Calculated properties

Crystal  Space group  System  Theory  Remark  Result
W3BC  No. 63  -  r2SCAN meta-GGA  -  W 5d partial density of states at the Fermi level per eV per W atom 0.52; B 2p partial density of states at the Fermi level per eV per B atom 0.093; C 2p partial density of states at the Fermi level per eV per C atom 0.11
P63/mcm Ti5Si3(10-10) contact on C2/c BiVO4(010)  -  -  r²SCAN+rVV10 with HSE06 band edges  this method failed a lab check: a barrier's change between two metals on one substrate  hole barrier height 2.82 eV
lithium platinate  No. 12  (010) face, 9.0 Å film  HISS  doubtful: it includes the strain energy of another functional's geometry  specific surface energy 3.79 J m-2
CsCoPu2S4  No. 63  -  r2SCAN meta-GGA  -  E_f -1.71 eV atom⁻¹